First-principles data

V2CAs MAX phase
functional: r2SCAN meta-GGA
formation energy from the elements: -0.62 eV/atom

monoclinic In2Ga2Se5Te in Cm, no. 8
functional: r2SCAN+D3(BJ)
formation energy from the elements: -0.58 eV/atom

monoclinic HS2IO8 in P2_1/c, no. 14
functional: r2SCAN+rVV10
formation energy from the elements: -1.04 eV/atom

tetragonal AcMg6In2 in P4/mmm, no. 123
functional: r2SCAN meta-GGA
formation energy from the elements: -0.24 eV/atom

MgCu2SnSe4 in P-42m
functional: MACE-MPA-0 (machine-learned potential)
formation energy from the elements: -0.52 eV/atom

Fe2CrAl in P4/mmm
functional: r2SCAN meta-GGA
formation energy from the elements: 0.05 eV/atom

tetragonal Nb2MnIn in P4/mmm, no. 123
functional: r2SCAN meta-GGA
formation energy from the elements: 0.02 eV/atom

MgHg2Te3 in Cc
functional: r2SCAN meta-GGA
formation energy from the elements: -0.48 eV/atom

monoclinic Al4TiO8 in C2/m, no. 12
functional: r2SCAN meta-GGA
formation energy from the elements: -3.29 eV/atom

orthorhombic TiTaRh in Cmcm, no. 63
functional: r2SCAN meta-GGA
formation energy from the elements: -0.51 eV/atom

Sr4SiGeF16 in C2/m
functional: DFT (PBEsol)
formation energy from the elements: -3.47 eV/atom

rhombohedral MgPt3O8 in R-3m, no. 166
functional: r2SCAN+rVV10
formation energy from the elements: -0.87 eV/atom

ZrNiAl-type YbPdSn
functional: r2SCAN meta-GGA
formation energy from the elements: -0.88 eV/atom

Ag8Au4Bi in Pmm2
functional: r2SCAN meta-GGA
formation energy from the elements: 0.02 eV/atom

Y2Ag2Ga3 in C2/m
functional: DFT-LDA
remark: doubtful: it includes the strain energy of another functional's geometry
formation energy from the elements: -0.50 eV/atom

tetragonal Nd2MgZnAs2O2 in P-4m2, no. 115
functional: r2SCAN+rVV10
formation energy from the elements: -2.12 eV/atom